We ran r²SCAN+SOC on Th2B2C3 (space group Pnnm) (remark: The undoped crystal's own electrons and holes change the coefficient by 10 μV/K or more up to 10²¹ per cm³ at 300 K, up to 10²¹ at 600 K and up to 10²¹ at 900 K, and the second set's often at heavier doping and lower temperature too. Those values, of which some even have their sign reversed, hang on the overlap, and on giving electrons and holes the same relaxation time. r2SCAN can close a real gap. HSE06 gives these bands no gap) and found that its Seebeck coefficient at zero doping and 300 K with 1/τ(E) ∝ DOS(E) is -16 uV/K, its Seebeck coefficient at zero doping and 600 K with 1/τ(E) ∝ DOS(E) is -28 uV/K and its Seebeck coefficient at zero doping and 900 K with 1/τ(E) ∝ DOS(E) is -34 uV/K. We ran optB88-vdW on orthorhombic CaH₂ and found that its computed Eg is 3.20 eV.